First-principles data

Compound, Functional, Entropy at 298.15 K [J/(mol K)]
schiavinatoite (BNbO4), PET-OMAD-S (machine-learned potential), 68.40